We ran MS-B86bl on HgKCsTe (#216) and found that its cell volume V is 719.1 Å³ and its number of atoms in the cell is 16.

When dicesium cadmium tetrabromide (#11) is calculated with r2SCAN+rVV10, the unit cell volume is 545.4 Å³, the number of atoms in the cell is 14 and the volume per atom is 38.96 Å³.

When CuPtCo (#156) is calculated with EAM (force field), the cell volume (3 atoms) is 37.28 Å³.

When CuLaN₃ (#166) is calculated with PBEsol, the cell volume V (hexagonal axes) is 171.9 Å³ and the number of formula units Z is 3.